TiFe5Co6 (space group Cmmm, No. 65) by r²SCAN → magnetization 2.05 T, Fermi-level spin polarization 8 %
YIr2Ge2 (space group I4/mmm, No. 139) by r²SCAN → bare intraband plasma frequency ħω_p 4.34 eV, minimum unscreened plasma energy over polarizations 3.59 eV, lowest plasmon energy 17.29 eV, solar absorptance of an opaque sample 48 %, luminous transmittance of a 10 nm thick film 32 %, energy width ΔE of the hyperbolic window 0.00 eV
(100) Cu4SiP8 surface (space group I41/a, No. 88), P termination above Cu, from the bulk band edges by r²SCAN → conduction band minimum below the vacuum level 3.69 eV
AgAu3Ga2 (space group C2/c, No. 15) by r²SCAN → EFG tensor eigenvalue V_zz for Ag -4.25 ×10²¹ V/m², asymmetry parameter η of the Ag EFG tensor 0.23, EFG tensor eigenvalue V_zz for Ga -6.30 ×10²¹ V/m², asymmetry parameter η of the Ga EFG tensor 0.51, modulus of the gallium nuclear quadrupole coupling e²Qq/h 26.0 MHz, highest Ga NQR frequency 13.6 MHz
η-AuSn4 (space group Ccce, No. 68) by r²SCAN → mean on-site force constant Φ_ii of Au 71 N/m, mean on-site force constant Φ_ii of Sn 59 N/m
Ga3W2S7 (space group P-6, No. 174) by HSE06+D3 → computed band gap 1.99 eV
Sn5SSe3Te (space group I4mm, No. 107), uniaxial strain ∥ [001]: -1% by HSE → strain energy per atom 0.714 meV per atom, axial stress under uniaxial loading (tensile positive) -0.820 GPa
BaFeSi3 (space group I4mm, No. 107) by r²SCAN → (ρλ)_max (worst transport axis) 27.8 ×10⁻¹⁶ Ω m², transport spin polarization 29 %
AlGaTe2 (space group Cm, No. 8) by DD-PBE0 → computed E_g^dir 2.000 eV
SO2 (space group P212121, No. 19), at a pressure of 4 GPa by rVV10 → lowest optical phonon frequency at Γ (imaginary shown as negative) 81.63 cm-1
Rb2PbGeO4 (space group Pmmn) by r²SCAN → b-axis hole effective mass 0.39 m₀, a-axis hole mass m_h,a 9.9 m₀, effective mass of holes in the c direction 10 m₀
V3CrGe4 (space group R3) by r²SCAN → bulk modulus B_0 123 GPa
Co2InGa (space group P4/mmm) by r²SCAN → modulus of rigidity (G) 70.4 GPa, Young's modulus E 180 GPa, lateral contraction ratio ν 0.28, density 9.29 g cm⁻³, bulk modulus 133 GPa, universal anisotropic index 0.64
hexagonal NbSi2, gap: HSE06, wavelength: 365, period: 100, width: 30, height: 200 by r²SCAN, with independent particles → real part of the film's complex refractive index at 365 nm 3.96, imaginary refractive index k of the film at 365 nm 2.60
Ni2Pd4P3 (space group Amm2, No. 38) by r²SCAN → reflectivity at 450 nm 44 %, reflectivity at 550 nm 49 %, reflectivity at 633 nm 53 %, reflectivity at 650 nm 53 %
SrGeF6 (space group Fm-3m, No. 225) by HISS → computed band gap 9.90 eV
SrCaSn (space group P63/mmc, No. 194) by r²SCAN → D(E_F) 0.083 per eV per atom
FeAl(BO3)2 (space group R-3, No. 148) by r²SCAN+U → magnetic moment 0.00 Bohr magnetons per atom
TiNb2Sn (space group P42/mmc, No. 131) by vdW-DF3-opt1 → mean density of states in a window of roughly ±0.2 eV centred on E_F 1.564 states/eV per atom
Lu3RuO7 (space group Amm2, No. 38) by r²SCAN → rms displacement of O along the a axis at 298 K 0.074 Å, root-mean-square displacement of oxygen atoms along b at 298 K 0.087 Å, O c-axis RMS displacement at 298 K 0.099 Å
NdHO (space group P4/nmm, No. 129), temperature: 600 K by r²SCAN → lattice contribution to the thermal conductivity along a within one grain of size 100 nm 4.3 W/(m K), phonon thermal conductivity in the b direction inside one 100 nm grain 4.3 W/(m K), lattice thermal conductivity along the c axis within a single 100 nm grain 3.4 W/(m K)
CeNbN3 (space group P21/m, No. 11) by r²SCAN → energy above the convex hull 30 meV per atom, cohesion energy 6.40 eV atom⁻¹, density 5.86 g cm⁻³
Sc4Hf3TiN8 (space group R-3m, No. 166) by r²SCAN (remark: metallic, and in good metals electrons carry most of the heat) → bulk-to-shear modulus ratio 1.31, longitudinal sound velocity 7.79 km/s, shear wave velocity 4.79 km/s, Debye-averaged speed of sound 5.29 km/s, characteristic Debye temperature Θ 703 K, lower limit of lattice thermal conductivity 1.9 W/(m K)
HgZn2O3 (space group Fdd2, No. 43) by HSE → average volume per atom 13.5 Å3/atom